With r²SCAN, we obtain for LaY2Al2 (#127) a reflectance (λ = 450 nm) of 48 %, a reflectance (λ = 550 nm) of 48 %, a reflectance (λ = 633 nm) of 51 % and a reflectance (λ = 650 nm) of 53 %. With r²SCAN, we obtain for Ti4RhIn3 (#123) a reflectance (λ = 450 nm) of 49 %, a reflectance (λ = 550 nm) of 48 %, a reflectance (λ = 633 nm) of 52 % and a reflectance (λ = 650 nm) of 52 %. Calculations on AuTaTe5 (#63) with r2SCAN+rVV10 yield a reflectance (λ = 450 nm) of 38 %, a reflectance (λ = 550 nm) of 47 %, a reflectance (λ = 633 nm) of 52 % and a reflectance (λ = 650 nm) of 52 %. With r²SCAN, we obtain for Co4Al13 (#12) a reflectance (λ = 450 nm) of 51 %, a reflectance (λ = 550 nm) of 52 %, a reflectance (λ = 633 nm) of 51 % and a reflectance (λ = 650 nm) of 50 %.